At the DFT (r2SCAN) level, Sr₃Ni₄Ge₄ (space group Immm) shows a ΔEf of -0.48 eV/atom. According to DFT (r2SCAN), AgBi₂F₁₁ (space group Ibam) has a ΔEf of -1.88 eV/atom. According to DFT (r2SCAN), Cs₂CoN (space group I4/mcm) has a ΔEf of 0.04 eV/atom. At the rVV10 level, C2F4S2 (space group P21/c) shows a ΔEf of -0.97 eV/atom. At the DFT (r2SCAN) level, PtAl₅ (space group Cmmm) shows a ΔEf of -0.33 eV/atom. According to DFT (r2SCAN), Cu₆Sn₅ (space group C2/c) has a ΔEf of 0.02 eV/atom. Experiment gives it a formation enthalpy of -77.4 kJ/mol (η', 298 K). At the DFT (PBEsol) level, Au7Mn2 (space group P-31m) (remark: not the ground state) shows a ΔEf of 0.06 eV/atom. According to DFT (r2SCAN), a random substitutional alloy of Zr₂.₂₅Nb₀.₇₅Zn₃N (space group Fd3̄m) has a ΔEf of -0.78 eV/atom. According to DFT (r2SCAN), BaV₃Rh₅ (space group Pnma) has a ΔEf of -0.20 eV/atom. At the DFT (r2SCAN) level, SrNiPtSi₂ (space group I4̄m2) shows a ΔEf of -0.74 eV/atom. At the PET-OMat-S (machine-learned potential) level, Sc₂Ni₁₁AuIn₂ (space group I4/mmm) shows a ΔEf of -0.24 eV/atom. According to PET-OMat-S (machine-learned potential), SrAl2S2Se2 (space group Cccm) has a ΔEf of -1.37 eV/atom. At the LAK level, Sr₂SnO₄ (space group P4₂/ncm) (remark: doubtful: it includes the strain energy of another functional's geometry) shows a ΔEf of -2.70 eV/atom. At the DFT-LDA level, V₈Pd (space group I4/mmm) (remark: doubtful: it includes the strain energy of another functional's geometry) shows a ΔEf of -0.08 eV/atom. At the hybrid DFT (HSE06) level, YTa7O19 (space group P-6c2) shows a ΔEf of -3.04 eV/atom. At the r²SCAN+rVV10 level, Cs2RhCl4F2 (space group C2/m) shows a ΔEf of -1.85 eV/atom. According to r²SCAN+rVV10, Ba₅VN₅ (space group C2/m) has a ΔEf of -1.03 eV/atom. According to DFT (r2SCAN), HfSb (space group P4/nmm) has a ΔEf of -0.51 eV/atom. According to PET-MAD-S 1.6+D3(BJ) (machine-learned potential), K2AlF5 (space group P4/mmm) has a ΔEf of -3.57 eV/atom. According to DFT (r2SCAN), TaNbN (space group Cm) has a ΔEf of -1.07 eV/atom. At the DFT (r2SCAN) level, CaAuGa₃ (space group I4mm) shows a ΔEf of -0.56 eV/atom. At the DFT (PBEsol) level, BaSrAg₂P₂ (space group P3̄m1) shows a ΔEf of -0.79 eV/atom. At the vdW-DF level, Zr₄N₂SbS (space group P6̄m2) shows a ΔEf of -1.48 eV/atom. According to r²SCAN+rVV10, Nb₂SeBr₃ (space group C2/m) has a ΔEf of -1.07 eV/atom.